Computed values

crystal, space group, functional, result
sodium bismuth plutonium selenide (Na₃BiPu₂Se₆), "C2/m, No. 12", r2SCAN+rVV10 shifted to the HSE06 gap, calculated absorption onset relative to the band gap 0.12 eV; direct optical absorption coefficient α at λ = 589 nm 0.00 per μm; ideal solar cell efficiency for a 0.5 μm thick absorber with direct absorption only 7.6 %
barium silver selenide (BaAg₂Se₂), "P-3m1, No. 164", r2SCAN+rVV10 shifted to the HSE06 gap, calculated absorption onset relative to the band gap 0.05 eV; lowest photon energy with direct absorption coefficient α_dir ≥ 10 μm⁻¹ 2.86 eV; direct optical absorption coefficient α at λ = 589 nm 4.5 per μm; ideal solar cell efficiency for a 0.5 μm thick absorber with direct absorption only 28.1 %
silicon phosphide (SiP), "C2/m, No. 12", r2SCAN+rVV10 shifted to the HSE06 gap, calculated absorption onset relative to the band gap 0.68 eV; lowest photon energy with direct absorption coefficient α_dir ≥ 10 μm⁻¹ 3.22 eV; direct optical absorption coefficient α at λ = 589 nm 0.46 per μm; ideal solar cell efficiency for a 0.5 μm thick absorber with direct absorption only 14.8 %
silver manganese tin sulfide (AgMnSnS₄), "Imma, No. 74", r2SCAN shifted to the HSE06 gap, calculated absorption onset relative to the band gap 0.14 eV; direct optical absorption coefficient α at λ = 589 nm 22 per μm; ideal solar cell efficiency for a 0.5 μm thick absorber with direct absorption only 21.1 %
Pt(SO4)2, P21/c, r2SCAN+rVV10 shifted to the HSE06 gap, calculated absorption onset relative to the band gap 0.00 eV; lowest photon energy with direct absorption coefficient α_dir ≥ 10 μm⁻¹ 0.96 eV; direct optical absorption coefficient α at λ = 589 nm 3.2 per μm; ideal solar cell efficiency for a 0.5 μm thick absorber with direct absorption only 30.5 %
barium cobalt nitride (Ba₂Co₃N₂), "Cmce, No. 64", r2SCAN shifted to the HSE06 gap, calculated absorption onset relative to the band gap 0.08 eV; lowest photon energy with direct absorption coefficient α_dir ≥ 10 μm⁻¹ 0.74 eV; direct optical absorption coefficient α at λ = 589 nm 40 per μm; ideal solar cell efficiency for a 0.5 μm thick absorber with direct absorption only 0.3 %
iron palladium platinum oxide (FePdPt₂O₆), "Cmmm, No. 65", r2SCAN+U shifted to the HSE06 gap, calculated absorption onset relative to the band gap 0.52 eV; lowest photon energy with direct absorption coefficient α_dir ≥ 10 μm⁻¹ 2.56 eV; direct optical absorption coefficient α at λ = 589 nm 0.19 per μm; ideal solar cell efficiency for a 0.5 μm thick absorber with direct absorption only 13.5 %
indium aluminum antimonide (InAlSb₂), "P-4m2, No. 115", r2SCAN+rVV10 shifted to the HSE06 gap, calculated absorption onset relative to the band gap 0.10 eV; lowest photon energy with direct absorption coefficient α_dir ≥ 10 μm⁻¹ 2.18 eV; direct optical absorption coefficient α at λ = 589 nm 7.7 per μm; ideal solar cell efficiency for a 0.5 μm thick absorber with direct absorption only 29.6 %